Computed values

monoclinic HfO2, Lu–F complex (Lu_Hf–F_i); HSE06 (remark: Lu_Hf–F_i(+1) can rearrange into a lower defect; the host may rearrange around Lu_Hf–F_i(+1); a lower state of Lu_Hf–F_i(+1) may be missing; Lu_Hf–F_i can rearrange into a lower defect; shallow levels aren't counted); highest stable charge 1 e